DFT results

brownmillerite Ba₂In₂O₅, O vacancy, 8c site (0.01, 0.75, 0.25) by r2SCAN with HSE06 band edges (remark: further charges may be stable) -> ZPL (h⁺ capture at q = +1) 1.74 eV, Franck–Condon shift for hole capture at charge +1 0.55 eV, avg. phonon energy (h⁺ capture at q = +1) 45 meV, lower bound on the Huang–Rhys factor S for hole capture in charge state +1 12.1, ΔEb (classical, nonradiative hole capture, q = +1) 0.65 eV, peak emission energy Eem for hole capture at charge +1 (if radiative) 1.19 eV
columbite-type MgNb₂O₆, F at the O position, Wyckoff 8d, x = 0.08, y = 0.12, z = 0.59 by r2SCAN with HSE06 band edges -> ZPL (h⁺ capture at q = 0) 3.96 eV, Franck–Condon shift for hole capture at charge 0 0.94 eV, avg. phonon energy (h⁺ capture at q = 0) 75 meV, lower bound on the Huang–Rhys factor S for hole capture in charge state 0 12.5, peak emission energy Eem for hole capture at charge 0 (if radiative) 3.02 eV
monoclinic NbS₄ (C2/c), P at the S position, site (0.25, 0.44, 0.56), multiplicity 8, Wyckoff letter f by r2SCAN+rVV10 with HSE06 band edges -> zero-phonon line for electron capture in charge state 0 0.93 eV, dFC (electron capture, initial charge state 0) 0.16 eV, average vibrational quantum for electron capture by a centre of charge 0 25 meV, lower-bound Huang-Rhys factor for capture of an electron by the defect with charge 0 6.2, classical barrier for nonradiative electron capture in the 0 charge state 0.96 eV, PL peak position for radiative electron capture by the 0 charge state 0.77 eV
triclinic AgBi₃O₁₀P₂ (P1), N at the O position, Wyck. 1a, frac. coords. 0.21 0.51 0.73 by r2SCAN with HSE06 band edges (remark: further charges may be stable) -> zero-phonon line for electron capture in charge state 0 2.51 eV, dFC (electron capture, initial charge state 0) 0.99 eV, average vibrational quantum for electron capture by a centre of charge 0 55 meV, classical barrier for nonradiative electron capture in the 0 charge state 0.58 eV, PL peak position for radiative electron capture by the 0 charge state 1.51 eV, emission bandwidth at 300 K for electron capture by a center of charge 0 0.62 eV
Cs2RbInP2 (Ibam), P vacancy by r2SCAN+rVV10 with HSE06 band edges -> ZPL (h⁺ capture at q = 0) 1.27 eV, Franck–Condon shift for hole capture at charge 0 0.22 eV, avg. phonon energy (h⁺ capture at q = 0) 18 meV, lower bound on the Huang–Rhys factor S for hole capture in charge state 0 12.3, ΔEb (classical, nonradiative hole capture, q = 0) 1.26 eV, peak emission energy Eem for hole capture at charge 0 (if radiative) 1.05 eV
tetragonal BaO₃Zr (I4/mcm), Zr vacancy by r2SCAN with HSE06 band edges -> zero-phonon line for electron capture in charge state 0 2.97 eV, classical barrier for nonradiative electron capture in the 0 charge state 0.00 eV
monoclinic GePdS₃ (C2/m), Cl at the S position, Wyckoff site 4i, x = 0.13, y = 0, z = 0.97 by r2SCAN+rVV10 with HSE06 band edges -> ZPL (h⁺ capture at q = 0) 1.77 eV, Franck–Condon shift for hole capture at charge 0 0.69 eV, avg. phonon energy (h⁺ capture at q = 0) 23 meV, lower bound on the Huang–Rhys factor S for hole capture in charge state 0 30.7, ΔEb (classical, nonradiative hole capture, q = 0) 0.41 eV, peak emission energy Eem for hole capture at charge 0 (if radiative) 1.07 eV
alpha-quartz GeO2 (P3121), Cr on Ge's site by HSE06 -> zero-phonon line for electron capture in charge state +1 3.48 eV, dFC (electron capture, initial charge state +1) 1.04 eV, average vibrational quantum for electron capture by a centre of charge +1 109 meV, lower-bound Huang-Rhys factor for capture of an electron by the defect with charge +1 9.5, classical barrier for nonradiative electron capture in the +1 charge state 1.43 eV, PL peak position for radiative electron capture by the +1 charge state 2.44 eV
monoclinic Hf₃N₂O₃ (Cm), C at the O position, Wyck. 2a, frac. coords. 0.17 0 0.87 by r2SCAN with HSE06 band edges (remark: further charges may be stable) -> zero-phonon line for electron capture in charge state +2 2.67 eV, dFC (electron capture, initial charge state +2) 0.92 eV, average vibrational quantum for electron capture by a centre of charge +2 90 meV, classical barrier for nonradiative electron capture in the +2 charge state 0.84 eV, PL peak position for radiative electron capture by the +2 charge state 1.76 eV, emission bandwidth at 300 K for electron capture by a center of charge +2 0.70 eV
rhombohedral KPt₂S₃ (R-3m), P at the S position by r2SCAN with HSE06 band edges -> ZPL (h⁺ capture at q = -1) 1.27 eV, Franck–Condon shift for hole capture at charge -1 0.35 eV, avg. phonon energy (h⁺ capture at q = -1) 30 meV, lower bound on the Huang–Rhys factor S for hole capture in charge state -1 11.6, ΔEb (classical, nonradiative hole capture, q = -1) 0.62 eV, peak emission energy Eem for hole capture at charge -1 (if radiative) 0.93 eV
2H-MoS₂, Re at the Mo position by r2SCAN+rVV10 with HSE06 band edges -> ZPL (h⁺ capture at q = 0) 1.07 eV, Franck–Condon shift for hole capture at charge 0 0.17 eV, avg. phonon energy (h⁺ capture at q = 0) 24 meV, lower bound on the Huang–Rhys factor S for hole capture in charge state 0 7.2, ΔEb (classical, nonradiative hole capture, q = 0) 1.19 eV, peak emission energy Eem for hole capture at charge 0 (if radiative) 0.90 eV
K3Ge(OH)S3·H2O (P-1), S on Ge's site by r2SCAN with HSE06 band edges (remark: further charges may be stable) -> zero-phonon line for electron capture in charge state +2 2.47 eV, dFC (electron capture, initial charge state +2) 1.31 eV, average vibrational quantum for electron capture by a centre of charge +2 52 meV, lower-bound Huang-Rhys factor for capture of an electron by the defect with charge +2 25.2, classical barrier for nonradiative electron capture in the +2 charge state 0.26 eV, PL peak position for radiative electron capture by the +2 charge state 1.16 eV
alpha-N₄Si₃, Zn at an interstitial site by DD-RSH-CAM -> zero-phonon line for electron capture in charge state +2 3.79 eV, dFC (electron capture, initial charge state +2) 1.04 eV, average vibrational quantum for electron capture by a centre of charge +2 69 meV, lower-bound Huang-Rhys factor for capture of an electron by the defect with charge +2 15.1, classical barrier for nonradiative electron capture in the +2 charge state 1.82 eV, PL peak position for radiative electron capture by the +2 charge state 2.75 eV
orthorhombic AlAuTe₂ (Ibam), Sb at the Te position by r2SCAN+rVV10 with HSE06 band edges -> zero-phonon line for electron capture in charge state 0 1.15 eV, dFC (electron capture, initial charge state 0) 0.71 eV, average vibrational quantum for electron capture by a centre of charge 0 14 meV, classical barrier for nonradiative electron capture in the 0 charge state 0.07 eV
monoclinic BClO₇Tm₄ (P2₁/c), Eu at the Tm position, 4e (0.32, 0.61, 0.78) by r2SCAN with HSE06 band edges -> ZPL (h⁺ capture at q = -1) 3.61 eV, Franck–Condon shift for hole capture at charge -1 0.89 eV, avg. phonon energy (h⁺ capture at q = -1) 60 meV, lower bound on the Huang–Rhys factor S for hole capture in charge state -1 14.9, ΔEb (classical, nonradiative hole capture, q = -1) 2.07 eV, peak emission energy Eem for hole capture at charge -1 (if radiative) 2.72 eV
orthorhombic AlCa₃P₃ (Pnma), Co at the Al position by r2SCAN with HSE06 band edges -> zero-phonon line for electron capture in charge state 0 0.98 eV, dFC (electron capture, initial charge state 0) 0.30 eV, average vibrational quantum for electron capture by a centre of charge 0 32 meV, lower-bound Huang-Rhys factor for capture of an electron by the defect with charge 0 9.3, classical barrier for nonradiative electron capture in the 0 charge state 0.40 eV, PL peak position for radiative electron capture by the 0 charge state 0.69 eV
rhombohedral O₂₅P₆Si₅ (R-3), Cu at an interstitial site by r2SCAN with HSE06 band edges -> ZPL (h⁺ capture at q = -1) 5.11 eV, Franck–Condon shift for hole capture at charge -1 1.56 eV, avg. phonon energy (h⁺ capture at q = -1) 74 meV, lower bound on the Huang–Rhys factor S for hole capture in charge state -1 21.1, ΔEb (classical, nonradiative hole capture, q = -1) 2.02 eV, peak emission energy Eem for hole capture at charge -1 (if radiative) 3.55 eV
monoclinic Ga₂O₄Sr (P2₁), Ga antisite on the Sr site, Wyck. 2a, frac. coords. 0.2 0 0.04 by r2SCAN with HSE06 band edges -> ZPL (h⁺ capture at q = 0) 3.33 eV, Franck–Condon shift for hole capture at charge 0 1.68 eV, avg. phonon energy (h⁺ capture at q = 0) 41 meV, lower bound on the Huang–Rhys factor S for hole capture in charge state 0 40.8, ΔEb (classical, nonradiative hole capture, q = 0) 0.41 eV, peak emission energy Eem for hole capture at charge 0 (if radiative) 1.65 eV
orthorhombic BaN₂O₂Si₂ (Pbcn), C at the N position by r2SCAN with HSE06 band edges -> ZPL (h⁺ capture at q = -1) 2.27 eV, Franck–Condon shift for hole capture at charge -1 1.12 eV, avg. phonon energy (h⁺ capture at q = -1) 77 meV, lower bound on the Huang–Rhys factor S for hole capture in charge state -1 14.6, ΔEb (classical, nonradiative hole capture, q = -1) 0.30 eV, peak emission energy Eem for hole capture at charge -1 (if radiative) 1.15 eV
Cu2MgSiTeSe3 (Cm), N on Se's site, site 2a at 0.89 0 0.74 by r2SCAN with HSE06 band edges (remark: further charges may be stable) -> zero-phonon line for electron capture in charge state 0 1.26 eV, dFC (electron capture, initial charge state 0) 0.09 eV, PL peak position for radiative electron capture by the 0 charge state 1.18 eV, emission bandwidth at 300 K for electron capture by a center of charge 0 0.16 eV
t-LaNbO₄, H at an interstitial site by r2SCAN with HSE06 band edges (remark: further charges may be stable) -> ZPL (h⁺ capture at q = -1) 3.53 eV, Franck–Condon shift for hole capture at charge -1 2.23 eV, peak emission energy Eem for hole capture at charge -1 (if radiative) 1.30 eV, PL FWHM (300 K, hole capture, initial charge -1) 0.87 eV
SiSe2 (I4/mcm), P on Si's site by r2SCAN+rVV10 with HSE06 band edges -> zero-phonon line for electron capture in charge state +1 1.44 eV, dFC (electron capture, initial charge state +1) 0.41 eV, average vibrational quantum for electron capture by a centre of charge +1 30 meV, lower-bound Huang-Rhys factor for capture of an electron by the defect with charge +1 13.4, classical barrier for nonradiative electron capture in the +1 charge state 0.66 eV, PL peak position for radiative electron capture by the +1 charge state 1.04 eV
rhombohedral F₆NiSr (R-3m), Na at the Sr position by r2SCAN with HSE06 band edges (remark: further charges may be stable) -> zero-phonon line for electron capture in charge state 0 2.69 eV, dFC (electron capture, initial charge state 0) 0.79 eV, average vibrational quantum for electron capture by a centre of charge 0 44 meV, lower-bound Huang-Rhys factor for capture of an electron by the defect with charge 0 17.9, classical barrier for nonradiative electron capture in the 0 charge state 1.16 eV, PL peak position for radiative electron capture by the 0 charge state 1.91 eV
monoclinic AsBiIr₂Ti₂ (Pm), C at the As position, Wyck. 1a, frac. coords. 0.99 0 0.51 by r2SCAN with HSE06 band edges (remark: further charges may be stable) -> zero-phonon line for electron capture in charge state 0 0.93 eV, dFC (electron capture, initial charge state 0) 0.33 eV, average vibrational quantum for electron capture by a centre of charge 0 21 meV, lower-bound Huang-Rhys factor for capture of an electron by the defect with charge 0 15.8, classical barrier for nonradiative electron capture in the 0 charge state 0.27 eV, PL peak position for radiative electron capture by the 0 charge state 0.60 eV
WO3 (P21/c), N on O's site, site 4e at 0.04 0.54 0.28 by r2SCAN with HSE06 band edges -> zero-phonon line for electron capture in charge state 0 1.56 eV, dFC (electron capture, initial charge state 0) 1.08 eV, average vibrational quantum for electron capture by a centre of charge 0 58 meV, lower-bound Huang-Rhys factor for capture of an electron by the defect with charge 0 18.6, classical barrier for nonradiative electron capture in the 0 charge state 0.05 eV
V2O5 (C2/m), interstitial Li by r2SCAN+rVV10 with HSE06 band edges (remark: further charges may be stable) -> ZPL (h⁺ capture at q = 0) 2.67 eV, Franck–Condon shift for hole capture at charge 0 0.37 eV, avg. phonon energy (h⁺ capture at q = 0) 80 meV, lower bound on the Huang–Rhys factor S for hole capture in charge state 0 4.6, ΔEb (classical, nonradiative hole capture, q = 0) 3.62 eV, peak emission energy Eem for hole capture at charge 0 (if radiative) 2.30 eV
triclinic B₂H₁₀LiN₂Na (P-1), C at the N position, Wyckoff site 2i, x = 0.49, y = 0.22, z = 0.12 by r2SCAN with HSE06 band edges -> ZPL (h⁺ capture at q = -1) 3.75 eV, Franck–Condon shift for hole capture at charge -1 1.49 eV, avg. phonon energy (h⁺ capture at q = -1) 104 meV, lower bound on the Huang–Rhys factor S for hole capture in charge state -1 14.3, ΔEb (classical, nonradiative hole capture, q = -1) 0.86 eV, peak emission energy Eem for hole capture at charge -1 (if radiative) 2.27 eV
orthorhombic Mo₂O₁₁P₂ (Pnma), Cu at an interstitial site by r2SCAN with HSE06 band edges (remark: further charges may be stable) -> zero-phonon line for electron capture in charge state +2 2.23 eV, dFC (electron capture, initial charge state +2) 0.68 eV, PL peak position for radiative electron capture by the +2 charge state 1.55 eV, emission bandwidth at 300 K for electron capture by a center of charge +2 0.56 eV
orthorhombic K₂Te₃ (Pnma), O at the Te position, 4c site (0.24, 0.25, 0.79) by r2SCAN+rVV10 with HSE06 band edges (remark: further charges may be stable) -> zero-phonon line for electron capture in charge state +1 0.99 eV, dFC (electron capture, initial charge state +1) 0.30 eV, average vibrational quantum for electron capture by a centre of charge +1 32 meV, lower-bound Huang-Rhys factor for capture of an electron by the defect with charge +1 9.4, classical barrier for nonradiative electron capture in the +1 charge state 0.39 eV, PL peak position for radiative electron capture by the +1 charge state 0.69 eV
CdP₂Si chalcopyrite, P antisite on the Cd site by HSE06 -> ZPL (h⁺ capture at q = 0) 1.08 eV, Franck–Condon shift for hole capture at charge 0 0.49 eV, avg. phonon energy (h⁺ capture at q = 0) 25 meV, lower bound on the Huang–Rhys factor S for hole capture in charge state 0 19.4, ΔEb (classical, nonradiative hole capture, q = 0) 0.18 eV, peak emission energy Eem for hole capture at charge 0 (if radiative) 0.59 eV
Zn3Mo2O9 (P21/m), O vacancy, site 2e at 0.34 0.25 0.74 by r2SCAN with HSE06 band edges (remark: further charges may be stable) -> ZPL (h⁺ capture at q = 0) 2.57 eV, Franck–Condon shift for hole capture at charge 0 1.95 eV
tetragonal CLi₂N₂ (I4/mmm), Cu at the Li position by r2SCAN with HSE06 band edges -> zero-phonon line for electron capture in charge state +1 3.03 eV, dFC (electron capture, initial charge state +1) 0.67 eV, average vibrational quantum for electron capture by a centre of charge +1 118 meV, lower-bound Huang-Rhys factor for capture of an electron by the defect with charge +1 5.7, classical barrier for nonradiative electron capture in the +1 charge state 2.07 eV, PL peak position for radiative electron capture by the +1 charge state 2.35 eV